With HSE06, we obtain for MnTaO$_{4}$ in P2/c (remark: other calculations of this phase find no net moment) a magnetic moment of 4.00 μB per formula unit. Calculations on Cr$_{3}$Mo$_{2}$O$_{12}$ in Pbcn with r2SCAN yield a magnetic moment of 0.00 μB/formula unit. Calculations on ZrTa2Se6 in P-31m with r2SCAN+D4 yield a total spin moment of 0.00 μB/formula unit. Calculations on Th$_{3}$C$_{2}$O in Immm with r2SCAN+rVV10 yield a total spin moment of 0.00 μB/formula unit. With r2SCAN+rVV10, we obtain for CaCdS$_{2}$ in R$\bar{3}$m a total magnetization per formula unit of 0.00 μ_B. With r2SCAN+U, we obtain for Pb$_{2}$Fe$_{4}$Cr$_{2}$O$_{11}$ in R3 a total magnetic moment per formula unit of 0.00 μB. With r2SCAN, we obtain for Rh$_{2}$GeAs in Pmn2$_{1}$ a M$_{tot}$ of 0.00 μB per formula unit. Calculations on Mn$_{2}$SbTe in P$\bar{6}$m2 with r2SCAN (remark: the magnetic order is undecided) yield a total magnetic moment of 0.00 μB/formula unit. With r2SCAN, we obtain for Sr$_{3}$Nb$_{2}$CS$_{4}$ in Cmmm a magnetic moment of 0.00 μB/formula unit. Calculations on YVMnSi2 in I-4m2 with r2SCAN yield a total magnetic moment per formula unit of 0.79 μB. Calculations on Tb$_{2}$ZrAl$_{9}$ in P4/mmm with r2SCAN (remark: 4f moments left out) yield a total magnetization per formula unit of 0.00 μ_B. With r2SCAN+rVV10, we obtain for SrCa$_{2}$Mn$_{6}$N$_{6}$ in R$\bar{3}$ a total magnetic moment per formula unit of 0.00 μB. With r2SCAN+rVV10, we obtain for Ge(NH$_{2}$)$_{2}$ in C2/c a net moment of 0.00 μB/formula unit. With r2SCAN, we obtain for Pd$_{2}$AlGe in P2$_{1}$ a total magnetization per formula unit of 0.00 μ_B. With r2SCAN, we obtain for Cu$_{4}$Ti$_{11}$S$_{24}$ in R$\bar{3}$ a net moment per formula unit of 0.00 μB. Calculations on Ba$_{4}$O$_{3}$(O$_{2}$) in R$\bar{3}$m with r2SCAN yield a total magnetic moment per formula unit of 0.00 μB. With r2SCAN+rVV10, we obtain for Cs$_{2}$MgCd$_{2}$Te$_{4}$ in Pnma a total spin moment per formula unit of 0.00 μB. With r2SCAN, we obtain for CsAlTiO$_{4}$ in F$\bar{4}$3m a magnetic moment per formula unit of 0.00 μB. With r2SCAN, we obtain for Pt$_{2}$AlO$_{6}$ in P4$_{2}$/mnm (remark: the magnetic order is undecided) a total magnetic moment per formula unit of 0.70 μB. Calculations on SrLu$_{2}$HfS$_{6}$ in C2/m with r2SCAN+rVV10 yield a magnetic moment per formula unit of 0.00 μB. With r2SCAN, we obtain for GdMg$_{2}$Ru in Cmcm a magnetic moment of 7.3 μB per formula unit. With r2SCAN, we obtain for Mo$_{2}$O$_{5}$ in Cmmm a total spin moment of 0.00 μB/formula unit. Calculations on CrSCl in I4$_{1}$/a with r2SCAN+rVV10 yield a total spin moment of 3.0 μB per formula unit. With PBE, we obtain for cubic WMnSr2O6 in No. 225 (remark: other calculations of this phase find no net moment) a magnetic moment per formula unit of 3.32 μB. With r2SCAN+rVV10, we obtain for Sb$_{4}$Te$_{3}$ in R$\bar{3}$m a net moment per formula unit of 0.00 μB. Calculations on Na2SiC2O4F6 in P-3m1 with r2SCAN+rVV10 yield a net moment of 0.00 μB/formula unit. With WC, we obtain for TaWCo4Al2 in P4/mmm (remark: another spin order may be lower) a magnetic moment of 3.81 μB per formula unit. With r2SCAN, we obtain for Ag$_{3}$TcI$_{2}$F$_{6}$ in P$\bar{1}$ a total magnetic moment of 2.0 μB/formula unit. Calculations on Na$_{4}$CuPdF$_{8}$ in P$\bar{1}$ with r2SCAN+D3(BJ)-ATM (remark: another spin order may be lower) yield a total magnetization per formula unit of 1.00 μ_B. Calculations on KCd2MnBr8 in P-1 with r2SCAN+U+rVV10 yield a total magnetic moment of 4.00 μB per formula unit. Calculations on La3Mn2Sb3O14 in R-3m with HSE06 yield a total spin moment per formula unit of 0.00 μB. Calculations on LaAgO$_{2}$ in P6$_{3}$/mmc with r2SCAN yield a total spin moment per formula unit of 0.00 μB.